Calculated properties

Mg2La2Sb2C (space group I4/mmm) by r2SCAN-L → density of electronic states g(E) within roughly 0.2 eV on either side of the Fermi level 0.148 states/eV per atom
trigonal Al5CuIrTi (space group P3m1), +2% biaxial strain in the (0001) plane by MVS → density of electronic states g(E) within roughly 0.2 eV on either side of the Fermi level 0.504 states/eV per atom
trigonal In2TaTi3C2 (space group P3m1) by GAM → density of electronic states g(E) within roughly 0.2 eV on either side of the Fermi level 0.368 states/eV per atom
trigonal Cu2ScBaGe2 (space group P-3m1) by HSE12+SOC → density of electronic states g(E) within roughly 0.2 eV on either side of the Fermi level 0.283 states/eV per atom
BiTiF6 (space group R-3) by GGA-PBEsol → density of electronic states g(E) within roughly 0.2 eV on either side of the Fermi level 0.844 states/eV per atom, spin polarisation near the Fermi level 99.99 %, maximum atom-resolved spin moment 0.858 μ_B
tetragonal ZnHfAl (space group I4mm) by r2SCAN+rVV10 → density of electronic states g(E) within roughly 0.2 eV on either side of the Fermi level 0.479 states/eV per atom, average vF 5.488 10⁵ m/s, ħω_p (directional average) 5.156 eV, in-plane Drude plasma frequency 5.834 eV, bare c-axis plasma frequency ωp,c 3.416 eV, ρ0λ averaged over transport directions 11.83 10⁻¹⁶ Ω m²
monoclinic GaInAuCa (space group C2/m), (110) slab, 8.2 Å film by HSEsol+SOC (remark: doubtful) → density of electronic states g(E) within roughly 0.2 eV on either side of the Fermi level 0.354 states/eV per atom
cubic trimanganese silicide (space group Pm-3n) by LDA → density of electronic states g(E) within roughly 0.2 eV on either side of the Fermi level 1.536 states/eV per atom, spin polarisation near the Fermi level 19.82 %, maximum atom-resolved spin moment 0.342 μ_B; vs measured: Mn3Si (DO3, Fm-3m): ordered moment = 1.7 μB (for Mn, B site, neutron diffraction)
cubic Re3Si (space group Pm-3n) by HSE06 → density of electronic states g(E) within roughly 0.2 eV on either side of the Fermi level 0.718 states/eV per atom
TiRh3 (space group Pm-3m), -1.5% uniaxial strain along [111] by LDA (VWN) → density of electronic states g(E) within roughly 0.2 eV on either side of the Fermi level 0.924 states/eV per atom, average vF 4.064 10⁵ m/s
trigonal Ni2RhIr7 (space group P3m1) by LDA (remark: doubtful: the average over energy may be far from the value at the Fermi level itself, and can even change the other way) → density of electronic states g(E) within roughly 0.2 eV on either side of the Fermi level 1.412 states/eV per atom
tetragonal HfLaMg6 (space group P4/mmm) by LDA+SOC → density of electronic states g(E) within roughly 0.2 eV on either side of the Fermi level 0.548 states/eV per atom
Pd8SeS (space group P-4), -1.6% uniaxial strain along [100] by BEEF-vdW → density of electronic states g(E) within roughly 0.2 eV on either side of the Fermi level 0.499 states/eV per atom
orthorhombic Al3PtY4 (space group Pmm2), -4.5% biaxial strain in the (010) plane, other dimensions held by GGA-PBEsol → density of electronic states g(E) within roughly 0.2 eV on either side of the Fermi level 0.870 states/eV per atom, elastic strain energy 53.26 meV atom⁻¹, direction-averaged in-plane stress σip (positive for tension) -8.891 GPa
monoclinic molybdenum diarsenide (space group C2/m), at 20 GPa by HSE06 → density of electronic states g(E) within roughly 0.2 eV on either side of the Fermi level 0.149 states/eV per atom
monoclinic CoSc5 (space group C2/m) by vdW-DF → density of electronic states g(E) within roughly 0.2 eV on either side of the Fermi level 1.357 states/eV per atom